U4Tc7Ge6 (Im-3m) was studied in r²SCAN, where its magnetic moment equals 0.16 μ_B/atom.